We ran PET-MAD, harmonic, at constant volume, on a structure that the potential relaxed and DFT didn't on Ag₂IrGa (space group No. 99) and found that its lattice specific heat Cv at 298 K (harmonic phonons, ML potential) is 96.4 J/(mol K).